[r²SCAN+rVV10] SnZnSSe (P3m1), ε_biax = +1% in the (0001) plane: lattice strain Δd/d_0 of the (0001) planes = -0.684 %
[DFT-PBEsol] TiAg3 (P63/mmc), ε_biax = +1% in the (0001) plane: lattice strain Δd/d_0 of the (0001) planes = -0.741 %
[DFT-r2SCAN] Sr3Ti2ZrO9 (P-3m1), ε_biax = -2.4% in the (0001) plane: lattice strain Δd/d_0 of the (0001) planes = 1.897 %
[DFT-r2SCAN] NiAs-type PtSn (P63/mmc), -1.5% biaxial strain in the (0001) plane: lattice strain Δd/d_0 of the (0001) planes = 0.973 %
[DFT-r2SCAN] Ga5N3P2 (R3m), ε_biax = +3% in the (0001) plane: lattice strain Δd/d_0 of the (0001) planes = -1.324 %